DFT results

the ScMnSi (10$\bar{1}$0) surface in P$\bar{6}$2m (Sc-terminated, with Si and Mn beneath) was studied in r²SCAN, where its mean surface energy equals 1.83 J/m² and its mean tensile surface stress averaged over directions equals 0.6 N/m.
Within r²SCAN, Mg$_{2}$ZnGa in P2$_{1}$/m is found to have a nearest neighbours (Zn–Ga) of 2.57 Å, a nearest neighbours (Mg–Ga) of 2.77 Å and a nearest neighbours (Mg–Zn) of 2.77 Å.